Computed values

Task: estimate the r2SCAN+rVV10 result for NaScSn2Cl8 [P2/m, No. 10].
Answer: formation enthalpy -1.8 eV per atom

Task: estimate the r2SCAN and HSE06 result for EuBi2O4Br [P4/mmm, No. 123].
Answer: high-frequency dielectric constant 5.23, phonon contribution to the static permittivity 18.3, refractive index (RI) 2.29, birefringence 0.163, electronic zero-frequency reflectivity R(0) 0.153 and electronic part of the polarisability (α_el) 19.9 Å³ per formula unit

Q: What does r2SCAN with HSE06 band edges give for YGa on Ge(111) (remark: this method failed its lab check)?
A: The Schottky barrier Φ_n is 0.49 eV and the Schottky barrier Φ_p is 0.16 eV.

Q: What does r2SCAN give for CsBaCl3 [P4/mbm, No. 127]?
A: The highest zone-center phonon frequency of the computed cell is 219.0 cm^-1.